{"compound": "tetragonal ScPt2Zn(110)", "space_group": "P4/mmm, #123", "system": "film 7.0 angstroms in thickness", "method": "hybrid DFT (HSE06)", "calculated band gap [eV]": 0.00}
{"compound": "antifluorite Na2S", "space_group": "Fm-3m", "method": "GW (G₀W₀@r2SCAN)", "calculated band gap [eV]": 4.73}
{"compound": "tetragonal Pt5SnGe", "space_group": "P4/mmm, #123", "method": "hybrid DFT (HSE06)", "calculated band gap [eV]": 0.00}
{"compound": "NaTl2InBr4", "space_group": "P2/m", "method": "hybrid DFT (HSE06)", "calculated band gap [eV]": 1.92}
{"compound": "tetragonal Ti4RhCu", "space_group": "P4/mmm, #123", "method": "HISS", "calculated band gap [eV]": 0.00}
{"compound": "monoclinic Cu2ScGaO4", "space_group": "C2/c, #15", "method": "hybrid DFT (HSE06)", "calculated band gap [eV]": 3.15}
{"compound": "orthorhombic Tb4N2Te3", "space_group": "Pnna, #52", "method": "hybrid DFT (HSE06)", "remark": "4f levels left out", "calculated band gap [eV]": 2.13}
{"compound": "tetragonal Ba2HfS2Te2", "space_group": "I4/mmm, #139", "method": "DFT (r2SCAN)", "calculated band gap [eV]": 0.52}
{"compound": "monoclinic Sn3PtSSe7", "space_group": "Cm, #8", "method": "hybrid DFT (HSE06)", "calculated band gap [eV]": 1.15}
{"compound": "monoclinic C2BiO3", "space_group": "C2/m, #12", "system": "-1.6% isotropic strain within the (100) plane", "method": "DFT (LDA)", "calculated band gap [eV]": 2.08}
{"compound": "tetragonal Ni6PtGe", "space_group": "P4/mmm, #123", "method": "DFT (r2SCAN)", "calculated band gap [eV]": 0.00}
{"compound": "triclinic Bi2TeS3", "space_group": "P1, #1", "method": "HISS+SOC", "calculated band gap [eV]": 0.69}
{"compound": "orthorhombic barium thorate", "space_group": "Pnma, #62", "method": "DFT (r2SCAN)", "calculated band gap [eV]": 4.71}
{"compound": "monoclinic Ac2TiO5", "space_group": "P21/c, #14", "method": "hybrid DFT (HSE06)", "calculated band gap [eV]": 4.97}
{"compound": "orthorhombic RbLaHgSe3", "space_group": "Cmcm, #63", "method": "hybrid DFT (HSE06)", "calculated band gap [eV]": 2.24}
{"compound": "cristobalite-type boron arsenate", "method": "hybrid DFT (HSE06)", "calculated band gap [eV]": 6.86}